With r²SCAN, we obtain for BaCu (No. 166) a unit cell volume (hexagonal axes) of 430.2 Å³ and a number of formula units Z of 6.